First-principles data

| Formula | Symmetry | Theory | Maximum dynamically screened moment of a d shell in the paramagnetic state [μ_B] | max. instantaneous d moment [μ_B] | QP mass enhancement |
|---|---|---|---|---|---|
| Hf$_3$MnIr$_2$ | P4/mmm, tetragonal | PBEsol+DMFT | 0.085 | 1.701 | 1.046 |
| FeIr$_2$Al$_4$ | P4$_2$/mmc, tetragonal | PBEsol+DMFT | 0.183 | 1.603 | 1.182 |